Simulation summary

SevenNet-0 (machine-learned potential) predicts that Pt3Ag5 [Pm] has a cell volume V (8 atoms) of 135.6 Å³. DFT-r2SCAN predicts that Ba2CaO3 [P-3m1, No. 164] has a cell volume V of 111.7 Å³ and a number of atoms in the cell of 6. DFT-PBEsol gives BaAlInPo4 [I222, No. 23] a cell volume V (14 atoms) of 521.6 Å³ and a volume per atom of 37.26 Å³. AM05 gives PbSnS3 [C2/m] a cell volume V (20 atoms) of 504.8 Å³. SevenNet-0 (machine-learned potential) predicts that Li2BeSiTe4 [Ama2] has a cell volume V of 883.5 Å³, a number of formula units Z of 4 and a volume per atom of 27.61 Å³. DFT-r2SCAN predicts that Ba3PbBi2O9 [C2/m] has a cell volume V of 979.2 Å³, a number of formula units Z of 4 and a volume per atom of 16.32 Å³. DFT-PBE gives MgLuLi2 [Fm-3m, No. 225] a cell volume V of 350.0 Å³ and a number of atoms in the cell of 16. DFT-r2SCAN gives La3ThSi8 [P6/mmm, No. 191] a cell volume V of 256.3 Å³ and a number of formula units Z of 1. r2SCAN+U predicts that Li3CoNbO5 [P1] has a cell volume V (Z = 1) of 92.60 Å³. DFT-r2SCAN predicts that Ga5AlSb6 [P3m1, No. 156] has a cell volume V of 347.2 Å³, a number of atoms in the cell of 12 and a volume per atom of 28.93 Å³. r2SCAN+U gives Na5Fe3O8 [P-1, No. 2] a cell volume V of 173.9 Å³, a number of atoms in the cell of 16 and a volume per atom of 10.87 Å³. HSE06+D3 gives antifluorite Be2B [Fm-3m] a cell volume V of 91.08 Å³ and a number of formula units Z of 4.